Simulation summary

crystal & symmetry & method & result \\
\hline
NbVMoFe & F-43m, #216 & r²SCAN & unit cell volume 235.7 Å³; number of formula units Z 4 \\
TiTa2Rh3 & Cmmm, #65 & r²SCAN & volume of the conventional unit cell (24 atoms) 368.2 Å³ \\
Hf5Mo & Cmmm, #65 & PET-MAD-S 1.6 (machine-learned potential) & unit cell volume 253.3 Å³; number of formula units Z 2 \\
Li4Sn2S5O & Cm, #8 & GGA-PBEsol & conventional cell volume 468.3 Å³; number of atoms in the cell 24 \\
Hf2ZrCN2 & P3m1 & OFR2 & cell volume V 71.53 Å³; number of atoms in the cell 6 \\
VWBC & Pm, #6 & r²SCAN & unit cell volume 37.46 Å³; number of formula units Z 1 \\
Li5Cr2V3O10 & P-1 & r2SCAN+U & volume of the conventional unit cell (20 atoms) 176.8 Å³ \\
Y2AsO2 & I4/mmm & MACE-MPA-0 (machine-learned potential) & cell volume V (Z = 2) 183.7 Å³ \\